Simulation summary

Q: What does r2SCAN+U give for FePO<sub>4</sub>·H<sub>2</sub>O (space group C2/c)?
A: The heat capacity C<sub>v</sub> at 50 K is 14.4 J/(mol K), the heat capacity C<sub>v</sub> at 100 K is 45.9 J/(mol K), the heat capacity C<sub>v</sub> at 200 K is 94.5 J/(mol K), the heat capacity C<sub>v</sub> at 298 K is 124.2 J/(mol K), the heat capacity C<sub>v</sub> at 600 K is 172.8 J/(mol K) and the heat capacity C<sub>v</sub> at 1000 K is 197.1 J/(mol K).

Q: What does r2SCAN+rVV10 give for amorphous As<sub>37</sub>Ge<sub>24</sub>Se<sub>39</sub> (remark: a learned potential made the glass)?
A: The vibrational entropy at 300 K is 4.65 k_B per atom and the zero-point vibrational energy (ZPVE) is 28.5 meV per atom.